Calculations on germanium-site yttrium (YGe) in α-quartz GeO2 with HSE06 (remark: Y_Ge can rearrange into a lower defect; the host may rearrange around Y_Ge(+2); a lower state of Y_Ge(+2) may be missing; another spin is within 0.1 eV) yield a net magnetic moment of the defect with charge +2 of 1 μ_B. Calculations on Al on Si's site next to Zr on Si's site in α-quartz SiO2 in P3221 with HSE06 yield a net magnetic moment of the defect with charge 0 of 1 μ_B and a net magnetic moment of the defect with charge -1 of 0 μ_B. With HSE06, we obtain for the carbon–copper complex (C_O–Cu_i) in alpha-Al2O3 in R-3c (remark: a level of C_O–Cu_i may be missing) a net magnetic moment of the defect with charge 0 of 1 μ_B and a net magnetic moment of the defect with charge -1 of 0 μ_B. With HSE06, we obtain for hafnium-site niobium (NbHf) in monoclinic HfO2 in P2_1/c a net magnetic moment of the defect with charge +1 of 0 μ_B, a net magnetic moment of the defect with charge 0 of 1 μ_B and a net magnetic moment of the defect with charge -1 of 2 μ_B.